a learned potential, harmonic, on a structure that the potential relaxed and DFT didn't run on La3Ni2In7 [Cmmm] finished: upper edge divided by lower edge of the lowest-frequency gap in the phonon spectrum computed with a machine-learning force field (1 without a gap) = 1.03, zero-point energy from a machine-learned potential = 21.1 meV per atom, MLIP vibrational entropy S_vib at 298 K = 520 J/(mol K)
a learned potential, harmonic, on a structure that the potential relaxed and DFT didn't run on Nd2O2(O2) [C2/m] finished: upper edge divided by lower edge of the lowest-frequency gap in the phonon spectrum computed with a machine-learning force field (1 without a gap) = 1.57, zero-point energy from a machine-learned potential = 57.3 meV per atom, MLIP vibrational entropy S_vib at 298 K = 131.4 J/(mol K)